Computed values

Crystal, Space group, Method, Result
orthorhombic Mg₃CdO₄, Cmmm, HSE06, ε∞ 3.45; refractive index 1.86; birefringence Δn 0.010; reflectivity below the band gap 0.090; electronic contribution to the polarizability 8.89 Å³ per formula unit
K2PdP2, Cmcm, HSE06, ε∞ 6.46; refractive index 2.54; birefringence Δn 0.836; reflectivity below the band gap 0.189; electronic contribution to the polarizability 19.8 Å³ per formula unit
orthorhombic ZnMnF₄, Pnc2, r2SCAN+U and HSE06, ε∞ 2.31; ionic dielectric constant 5.89; refractive index 1.52; birefringence Δn 0.014; reflectivity below the band gap 0.043; electronic contribution to the polarizability 5.29 Å³ per formula unit
tetragonal Sr₂MnO₃F, P4/nmm, r2SCAN+U and HSE06, ε∞ 3.65; ionic dielectric constant 12.1; refractive index 1.91; birefringence Δn 0.170; reflectivity below the band gap 0.098; electronic contribution to the polarizability 10.8 Å³ per formula unit
orthorhombic KZnPO₄ (potassium zinc orthophosphate), Pna2₁, HSE06, ε∞ 2.42; refractive index 1.55; birefringence Δn 0.034; reflectivity below the band gap 0.047; electronic contribution to the polarizability 7.77 Å³ per formula unit
LiLa2FeO6, R-3, r2SCAN+U and HSE06, ε∞ 5.64; ionic dielectric constant 22.1; refractive index 2.37; birefringence Δn 0.014; reflectivity below the band gap 0.166; electronic contribution to the polarizability 16.3 Å³ per formula unit
monoclinic BaZn(SeO₃)₂, P2₁/c, r2SCAN, ε∞ 3.14; ionic dielectric constant 5.76; refractive index 1.77; birefringence Δn 0.058; reflectivity below the band gap 0.078; electronic contribution to the polarizability 16.3 Å³ per formula unit
monoclinic Hf₃N₄ (trihafnium tetranitride), C2/m, r2SCAN, ε∞ 8.54; ionic dielectric constant 34.3; refractive index 2.92; birefringence Δn 0.280; reflectivity below the band gap 0.240; electronic contribution to the polarizability 15.7 Å³ per formula unit
rhombohedral KLaTe₂, R3̄m, HSE06, ε∞ 5.49; refractive index 2.34; birefringence Δn 0.320; reflectivity below the band gap 0.161; electronic contribution to the polarizability 22.0 Å³ per formula unit
Bi2MgRuO6, P21/c, HSE06, ε∞ 6.37; refractive index 2.52; birefringence Δn 0.175; reflectivity below the band gap 0.187; electronic contribution to the polarizability 19.0 Å³ per formula unit
monoclinic Ca₂Te₂O₇, Cm, HSE06, ε∞ 3.52; refractive index 1.88; birefringence Δn 0.203; reflectivity below the band gap 0.093; electronic contribution to the polarizability 17.4 Å³ per formula unit
tetragonal SrLaRhO₄, I4mm, HSE06, ε∞ 5.17; refractive index 2.27; birefringence Δn 0.002; reflectivity below the band gap 0.151; electronic contribution to the polarizability 13.5 Å³ per formula unit